First-principles data

formula; space group; theory; result
CuAlSe2; P63/mmc; GGA-PBEsol; unit cell volume (Z = 2) 173.2 Å³
A15 Ti3Ir; Pm-3n; PBE0; unit cell volume (8 atoms) 124.2 Å³
AlGeAs; R3m, No. 160; r²SCAN; "unit cell volume (hexagonal axes) 414.2 Å³; number of atoms in the cell 18"
CrHf₄N₅; R-3m, No. 166; r²SCAN; unit cell volume (hexagonal axes, 30 atoms) 328.9 Å³
Sb₂SSeI₂; Pmc2₁, No. 26; PBE+D3(BJ); unit cell volume (12 atoms) 357.8 Å³
Ag₂Sb₈O₂₁; C2/m, No. 12; r²SCAN; "unit cell volume 715.6 Å³; number of formula units Z 2"
IrCaSi₃; I4mm, No. 107; GGA-PBE; "unit cell volume 175.8 Å³; number of atoms in the cell 10; volume per atom 17.58 Å³"
NiCo₂W; P4/mmm, No. 123; r²SCAN; "unit cell volume 45.50 Å³; number of formula units Z 1"
Y₈P₃Te₃Se; R-3m, No. 166; r2SCAN+rVV10; "unit cell volume (hexagonal axes, 45 atoms) 1197 Å³; volume per atom 26.59 Å³"
NbHf3C4; Pmmm; MACE-MPA-0 (machine-learned potential); "unit cell volume (Z = 1) 98.13 Å³; volume per atom 12.27 Å³"
Ti₃Mn₃Te₂O₁₆; Cm, No. 8; r2SCAN+U; unit cell volume (Z = 2) 580.3 Å³
TaGe; Fm-3m; MS2; "unit cell volume 139.4 Å³; number of atoms in the cell 8"